MgO in Fm-3m, O vacancy
functional: hybrid DFT (HSE06)
remark: shallow levels aren't counted
highest stable charge: 2 e
lowest stable charge: 0 e

wurtzite ZnO in P63mc, Al on Zn's site next to Cu on Zn's site
functional: hybrid DFT (HSE06)
remark: shallow levels aren't counted
highest stable charge: 1 e
lowest stable charge: 0 e

2H-MoS2 in P63/mmc, Re on Mo's site next to a vacancy of S
functional: hybrid DFT (HSE06)
remark: shallow levels aren't counted
highest stable charge: 1 e
lowest stable charge: -1 e

InGaZnO4 in P2/m, Li on Zn's site next to Si on Ga's site, an ordered alloy
functional: hybrid DFT (HSE06)
remark: shallow levels aren't counted
highest stable charge: 1 e
lowest stable charge: 0 e